When In12C2P3N in P1, #1 is calculated with r2SCAN+SOC, the calculated electronic band gap is 0.00 eV.